β-Ca2SiO4 [P2_1/c], Mn dopant on a Ca site (MnCa), 4e (0.02, 0.0, 0.3); r2SCAN with HSE06 band edges (remark: further charges may be stable); zero phonon line (electron capture at charge +1) 4.61 eV; relaxation energy (electron capture at charge +1) 2.24 eV; mean phonon energy (electron capture at charge +1) 62 meV; emission peak if radiative (electron capture at charge +1) 2.37 eV; emission width at 300 K (electron capture at charge +1) 0.96 eV
cubic Lu2O3, O vacancy (VO); HSE06; zero phonon line (hole capture at charge +1) 2.80 eV; relaxation energy (hole capture at charge +1) 1.00 eV; mean phonon energy (hole capture at charge +1) 47 meV; lower bound on the Huang Rhys factor (hole capture at charge +1) 21.5; classical barrier to nonradiative capture (hole capture at charge +1) 0.80 eV; emission peak if radiative (hole capture at charge +1) 1.80 eV
Y4Si2O7S3 [I4_1/amd], Y vacancy (VY), 16h site at (0, 0.01, 0.34); r2SCAN with HSE06 band edges (remark: further charges may be stable); zero phonon line (electron capture at charge -2) 2.39 eV; relaxation energy (electron capture at charge -2) 0.81 eV; mean phonon energy (electron capture at charge -2) 57 meV; lower bound on the Huang Rhys factor (electron capture at charge -2) 14.3; classical barrier to nonradiative capture (electron capture at charge -2) 0.76 eV; emission peak if radiative (electron capture at charge -2) 1.58 eV
antimonselite (Sb2Se3), Sn dopant on a Sb site (SnSb), Wyckoff 4c, x = 0.03, y = 0.25, z = 0.24; r2SCAN+rVV10 with HSE06 band edges (remark: further charges may be stable; The perfect crystal gains by a distortion that a defect or a carrier set off in another calculation, so it is probably unstable at 0 K, and these numbers are for the undistorted form); zero phonon line (electron capture at charge 0) 0.56 eV; relaxation energy (electron capture at charge 0) 0.31 eV; mean phonon energy (electron capture at charge 0) 17 meV; lower bound on the Huang Rhys factor (electron capture at charge 0) 18.1; classical barrier to nonradiative capture (electron capture at charge 0) 0.05 eV